DFT results

When BaZnGa2Ge (space group I-4m2) is calculated with PBEsol, the volume of the unit cell is 215.1 Å³ and the number of formula units Z is 2.
We ran r2SCAN on B2 AlRu (space group #221) and found that its volume of the unit cell is 26.53 Å³, its number of formula units Z is 1 and its volume per atom is 13.27 Å³.
We ran PET-OMat-S (machine-learned potential) on Nb2RuCo3 (space group #194) and found that its volume of the unit cell is 160.5 Å³ and its number of formula units Z is 2.
When RhIrSb6 (space group #12) is calculated with r2SCAN, the volume of the unit cell (32 atoms) is 809.6 Å³.